With HSE, we obtain for Ag$_{2}$Ru$_{2}$O$_{7}$ (silver ruthenium oxide) [C2/m, monoclinic] a computed least direct gap of 1.54 eV.

With HSE, we obtain for Np$_{2}$H$_{2}$TeS [P-3m1, trigonal] a computed least direct gap of 1.41 eV.

Calculations on C$_{20}$H$_{12}$CuN$_{2}$O$_{4}$ [C2/c, monoclinic] with r2SCAN+rVV10 yield a computed least direct gap of 1.97 eV.

Calculations on (NH$_{4}$)$_{4}$P$_{4}$S$_{8}$·2H$_{2}$O [Pbam, orthorhombic] with HSE yield a computed least direct gap of 3.71 eV and a computed band gap with spin-orbit coupling of 3.57 eV.

With HSE, we obtain for low-temperature orthorhombic La$_{2}$NiO$_{4}$ a computed least direct gap of 3.97 eV.

With HSE, we obtain for CsLiNd2S4 [Cmcm] (remark: 4f levels left out) a computed least direct gap of 2.71 eV.

With HSE, we obtain for C$_{4}$H$_{4}$N$_{2}$O$_{3}$ [P2$_{1}$/c, monoclinic] a computed least direct gap of 5.43 eV and a computed band gap with spin-orbit coupling of 5.43 eV.

With HSE, we obtain for Ba2Cu3O2Se2 [I4/mmm] a computed least direct gap of 0.72 eV.